Crystal, Symmetry, System, Functional, Remark, Computed bandgap energy [eV]
C12H11Br2CuN3, "P21, no. 4", -, DFT-HSE06, -, 2.7
ReNiSn, "P-43m, no. 215", pressurized to 5 GPa, DFT-r2SCAN, doubtful, 0.0
Ce6PuMg2, C2/m, -, DFT-r2SCAN, -, 0.0
AlB2N3, "P-4m2, no. 115", -, DFT-HSE06, -, 3.5
LaY5Al4, "P4/mmm, no. 123", -, DFT-r2SCAN, -, 0.0
Sr2CaPd4Zn3, "P-4m2, no. 115", -, DFT-r2SCAN, -, 0.0
Hf3Al2B4, "R32, no. 155", under uniaxial strain of -1.6% in the [1-100] direction, DFT (LDA), -, 0.0
La3PaO7, Cmcm, -, DFT-HSE06, -, 4.6